Mg₉Si₅ [R3̄c, rhombohedral] was studied in r2SCAN, where its closest Si–Si contact distance equals 2.45 Å and its NN Mg–Si separation equals 2.66 Å.

Within r2SCAN, CoAlCr₄S₈ [F4̄3m, cubic] is found to have a NN Al–S separation of 2.27 Å, a NN Co–S separation of 2.28 Å and a NN Cr–S separation of 2.38 Å.

Within r2SCAN, Mg8Zr [I4/mmm] is found to have a closest Mg–Mg contact distance of 3.04 Å and a NN Mg–Zr separation of 3.07 Å.

Within r2SCAN, Rh₂AuZn₃ [P4/mmm, tetragonal] is found to have a NN Rh–Zn separation of 2.56 Å and a NN Au–Zn separation of 2.72 Å.

Within r²SCAN+U, NiInO₃ [Pnma, orthorhombic] is found to have a NN Ni–O separation of 1.93 Å and a NN In–O separation of 2.13 Å.

YNi9In2 [R-3m] was studied in r2SCAN, where its closest Ni–Ni contact distance equals 2.40 Å, its NN Ni–In separation equals 2.78 Å and its NN Y–Ni separation equals 2.81 Å.

Sc₂Mo [P4/nmm, tetragonal] was studied in r2SCAN, where its closest Mo–Mo contact distance equals 2.67 Å, its NN Sc–Mo separation equals 2.89 Å and its closest Sc–Sc contact distance equals 3.21 Å.

Ni5RhSe12 [C2/m] was studied in r²SCAN+rVV10, where its NN Ni–Se separation equals 2.37 Å and its NN Rh–Se separation equals 2.47 Å.

RbTlGe₂Cl₆ [C2/c, monoclinic] was studied in r²SCAN+rVV10, where its NN Ge–Cl separation equals 2.30 Å, its NN Tl–Cl separation equals 3.10 Å and its NN Rb–Cl separation equals 3.22 Å.

Within r²SCAN+rVV10, CsGdZnTeSe₂ [Cmcm, orthorhombic] is found to have a NN Zn–Se separation of 2.44 Å, a NN Zn–Te separation of 2.71 Å, a NN Gd–Se separation of 2.90 Å and a NN Cs–Se separation of 3.64 Å.

Within r²SCAN+rVV10, CsAg₃Se₂ [C2/m, monoclinic] is found to have a NN Ag–Se separation of 2.60 Å and a NN Cs–Se separation of 3.61 Å.

Within r²SCAN+U, FeSeO4·H2O [C2/c] is found to have a NN H–O separation of 0.98 Å, a NN Se–O separation of 1.64 Å and a NN Fe–O separation of 2.07 Å.

Within r2SCAN, TiCoIr₂ [P4/mmm, tetragonal] is found to have a NN Co–Ir separation of 2.65 Å and a NN Ti–Ir separation of 2.65 Å.

Within r²SCAN+U, Ba₄CuRe₂O₁₂ [C2/m, monoclinic] is found to have a NN Re–O separation of 1.81 Å, a NN Cu–O separation of 2.02 Å and a NN Ba–O separation of 2.71 Å.

BaVOF₄ [Fdd2, orthorhombic] was studied in r²SCAN+U, where its NN V–O separation equals 1.61 Å, its NN V–F separation equals 1.90 Å and its NN Ba–F separation equals 2.66 Å.

Within r2SCAN, LaYGa₂O₆ [Pmc2₁, orthorhombic] is found to have a NN Ga–O separation of 1.95 Å, a NN Y–O separation of 2.27 Å and a NN La–O separation of 2.37 Å.

Within r²SCAN+U, MnAm(SeO₃)₂Cl [P1̄, triclinic] is found to have a NN Se–O separation of 1.70 Å, a NN Mn–O separation of 2.14 Å, a NN Am–O separation of 2.37 Å and a NN Mn–Cl separation of 2.64 Å.

Sr₂ZnAsP [Cmc2₁, orthorhombic] was studied in r²SCAN+rVV10, where its NN Zn–As separation equals 2.54 Å, its NN Zn–P separation equals 2.56 Å and its NN Sr–As separation equals 3.00 Å.

C₂₂H₂₄Cd₂N₁₀O₁₂S₂ [P1̄, triclinic] was studied in r²SCAN+rVV10, where its NN C–H separation equals 1.08 Å, its NN C–N separation equals 1.15 Å, its NN O–N separation equals 1.23 Å, its NN C–S separation equals 1.80 Å and its NN Cd–N separation equals 2.39 Å.

Within r²SCAN+rVV10, Cd₂Br₃Cl [Pm, monoclinic] is found to have a NN Cd–Cl separation of 2.67 Å and a NN Cd–Br separation of 2.77 Å.

BaSr₂CdO₄ [Cmcm, orthorhombic] was studied in r2SCAN, where its NN Cd–O separation equals 2.16 Å, its NN Sr–O separation equals 2.43 Å and its NN Ba–O separation equals 2.75 Å.

Within r2SCAN, V₃GeCN [P3̄m1, trigonal] is found to have a NN V–C separation of 2.00 Å, a NN V–N separation of 2.03 Å and a NN V–Ge separation of 2.65 Å.

Within r2SCAN, ScIn₂ [Pnma, orthorhombic] is found to have a NN Sc–In separation of 3.02 Å and a closest In–In contact distance of 3.07 Å.

Ni₇Ir₃Si₄ [C2/m, monoclinic] was studied in r2SCAN, where its NN Ni–Si separation equals 2.27 Å, its closest Ni–Ni contact distance equals 2.39 Å and its NN Ir–Si separation equals 2.47 Å.